r2SCAN+rVV10 run on Na3S3Sn (R-3, no. 148) finished: volume of the conventional unit cell (hexagonal axes, 42 atoms) = 999.6 Å³, volume per atom = 23.80 Å³
DFT-LDA run on titanium(III) nitride (P-62m, no. 189) finished: volume of the conventional unit cell = 60.31 Å³, number of formula units Z = 3, volume per atom = 10.05 Å³
GGA-PBEsol run on AuSe2Tl (I-4m2, no. 119) finished: volume of the conventional unit cell = 195.4 Å³, number of atoms in the cell = 8
PET-OMat-S (machine-learned potential) run on C2Ta2Ti (Immm, no. 71) finished: volume of the conventional unit cell (10 atoms) = 128.4 Å³
r²SCAN run on Cl6K3Sc (R-3, no. 148) finished: volume of the conventional unit cell (hexagonal axes) = 912.3 Å³, number of formula units Z = 3, volume per atom = 30.41 Å³
r2SCAN+rVV10 run on alpha-gallium germanium telluride finished: volume of the conventional unit cell (hexagonal axes, Z = 6) = 499.1 Å³
GFN1-xTB (tight binding) run on Mo2SSe3 (Cm, no. 8) (remark: doubtful: it relaxed to a cell whose proportions differ from the given one's by over 8%) finished: volume of the conventional unit cell = 235.3 Å³, number of formula units Z = 2
r²SCAN run on GdMg3 (Fm-3m, no. 225) finished: volume of the conventional unit cell = 394.2 Å³, number of formula units Z = 4